FeMg<sub>2</sub>AsO<sub>6</sub> (R3, No. 146) by r2SCAN+U => mean Bader basin volume (Mg) 4.6 Å³, mean Bader basin volume (Fe) 7.8 Å³, mean Bader basin volume (As) 6.0 Å³, mean Bader basin volume (O) 12.5 Å³
NiS(10-11) [R3m] covered by VNi<sub>3</sub>(112) [I4/mmm] by r2SCAN+rVV10 => work of separation 2.78 J/m², shortest distance across 2.07 Å, contact potential -0.13 eV
a-YO<sub>0.91</sub>N<sub>0.39</sub>/Ga<sub>2</sub>AsP interface by dielectric-dependent PBE0 (remark: a learned potential made the glass; this method failed its lab check) => theoretical insulator gap 3.440 eV
MoAgAsO<sub>6</sub> (P-31c, No. 163) by HSE06 => theoretical band gap 1.02 eV
Ti2O3 (I41/amd) by r2SCAN+U => largest atomic moment 0.57 μB, magnetisation 0.00 T, size of the spin polarisation at Fermi level 0.00 %
I4/mmm Ca4P2O(110) on R-3m KLaO2(0001) by r2SCAN+rVV10 with HSE06 band edges => valence offset (film less substrate) 2.53 eV, conduction offset (film less substrate) -0.565 eV
CuAlSe2 (P42/m), +0.75% biaxial strain in the (001) plane by SOGGA (remark: without LO-TO splitting) => highest zone-center phonon 430 cm⁻¹
Rh<sub>5</sub>Ta<sub>3</sub> (Cmmm, No. 65) by r²SCAN => longest distance from Ta to its first shell of neighbours 3.034 Å
ordered Ba0.5Ca0.5CO3 (C2/c, No. 15) by r²SCAN => field gradient Vzz (Ba) 1.24 ×10²¹ V/m², field gradient's asymmetry (Ba) 0.91, quadrupole coupling size (Ba) 7.05 MHz, highest NQR line (Ba) 3.98 MHz, field gradient Vzz (Ca) -2.13 ×10²¹ V/m², field gradient's asymmetry (Ca) 0.29
MgSiAsP (P-4, No. 81), 2/2 superlattice by r²SCAN => volume 22.0 Å³ per atom
In<sub>2</sub>Ir<sub>2</sub>La(100) (I4/mmm, No. 139), d<sub>slab</sub> = 4.3 Å by HSEsol+SOC (remark: doubtful: it includes the strain energy of another functional's geometry) => surface energy 1.21 J/m²
Cs4BiAsSb4 (Fmm2) by TPSSh => theoretical smallest direct gap 0.850 eV
Po3Bi2, sheet, two layers, turned 180°, Po over Po by HSE06+D3 => ionization energy 4.90 eV
C8H3BrS3 (P21/c) by HSE06 => theoretical least direct gap 3.68 eV, theoretical band gap with spin-orbit coupling 3.68 eV
NiTlKCl<sub>6</sub> (P-31c, No. 163) by r2SCAN+U+rVV10 => sizes of spin moments (with spin-orbit coupling, Ni) 1.69 μB, net spin moment (with spin-orbit coupling) 2.00 μB per formula unit
Ag<sub>3</sub>PdBa<sub>2</sub>Sb<sub>4</sub> (P-4m2, No. 115), neutral Ba vacancy (VBa), 30-atom cell, μ<sub>i</sub> = μ<sub>i</sub>(pure element) by PET-OMAD-S (machine-learned potential) => formation energy 3.61 eV
C14H38N4NiO10 (P-1) by r2SCAN+rVV10 shifted to the HSE06 gap => refractive index at long wavelengths 1.58, electronic permittivity 2.51, refractive index at 589 nm 1.60, birefringence at long wavelengths 0.125, birefringence at 589 nm 0.137, Abbe number 50
ordered InP<sub>0.25</sub>Sb<sub>0.75</sub> (R3m, No. 160), (0001) plane strained biaxially by -1.5% by PBEsol => volume 31.6 Å³ per atom
Be4B (P4/nmm) by r2SCAN+D3 => isotropic shear modulus 167 GPa, isotropic Young's modulus 362 GPa, isotropic Poisson's ratio 0.0826, elastic constant C11 401 GPa, elastic constant C12 -20.4 GPa, elastic constant C13 50.7 GPa; vs experimental value: shear modulus 135 GPa (ceramic, contains BeO and BeB2 impurities and some porosity), Poisson's ratio 0.094 (ceramic, 1.5% voids)
ordered Ba<sub>3</sub>Sb<sub>1.5</sub>As<sub>0.5</sub> (P2<sub>1</sub>/c, No. 14) by r2SCAN+rVV10 => mean Bader charge (Ba) 1.27 e, mean Bader charge (Sb) -1.91 e, mean Bader charge (As) -1.92 e
PdIn (Pm-3m), dilute Cu solute by r²SCAN (remark: it replaces In) => heat of solution at saturation 0.27 eV, change of volume -8.0 Å³ per solute atom
Ga<sub>2</sub>Zn<sub>3</sub>Sr (C2/m, No. 12) by r²SCAN => colour CIELAB (L*) 82, colour CIELAB (a*) 0.00, colour CIELAB (b*) -2, colour CIELAB (C*) 2
Cd4Se3S (Pmm2) by r2SCAN+rVV10 => density 5.42 g/cm³, energy above competing phases 4 meV/atom, cohesive energy 2.80 eV/atom
junction between PbSn<sub>0.5</sub>Hf<sub>0.5</sub>O<sub>3</sub> and SrTiO<sub>3</sub> grown on KNbO<sub>3</sub>(001) by a dielectric-dependent hybrid + spin-orbit coupling (remark: this method failed a lab check: barrier for electrons) => electron barrier from the first layer into the second -0.121 eV